Calculated properties

According to r2SCAN with HSE06 band edges, a substitutional nitrogen impurity at the sulfur site (NS) in HgBeS2 in No. 122 has an ε(+1/-1) − E_v of 0.61 eV and an E_c − ε(+1/-1) of 1.89 eV.
According to DD-RSH-CAM, a substitutional aluminum impurity at the zinc site (AlZn) in kesterite Ag2ZnSiSe4 has an ε(+1/0) − E_v of 2.44 eV and an E_c − ε(+1/0) of 0.02 eV.